Bi4CdTe7 (space group P-3m1) | HSE06+D3 | magnetic moment per formula unit: 0.00 μB
RuFe<sub>2</sub>Ni (space group P4/mmm) | LDA (VWN) (remark: another spin order may be lower) | net magnetic moment: 6.18 μB/formula unit
Ce<sub>5</sub>YN<sub>6</sub> (space group C2/m) | DFT (r2SCAN) | total magnetic moment per formula unit: 3.34 μB
Mn5Co6Si (space group Immm) | DFT (r2SCAN) | magnetic moment per formula unit: 21.0 μB
V2OsB2 (space group P4/mbm) | DFT (PBE) | total magnetic moment: 0.00 μB per formula unit
CeNiPb (space group F-43m) | DFT (r2SCAN) | magnetic moment: 0.00 μB/formula unit
SrBiVO5 (space group P1) | r2SCAN+rVV10 | total spin moment per formula unit: 0.00 μB
L12 Fe<sub>3</sub>Ga | DFT (r2SCAN) | magnetic moment: 7.27 μB per formula unit
Sr<sub>3</sub>GeO<sub>5</sub> (space group P4/ncc) | DFT (r2SCAN) | net magnetic moment per formula unit: 0.00 μB
Y2W3O12 (space group P-1) | r2SCAN0 | total magnetic moment per formula unit: 0.00 μB
Np<sub>2</sub>H<sub>2</sub>BrCl<sub>3</sub> (space group Pm) | r2SCAN+rVV10 | magnetic moment per formula unit: 0.00 μB
NpSeI (space group Pmmn) | r2SCAN+rVV10 | total magnetic moment: 0.00 μB/formula unit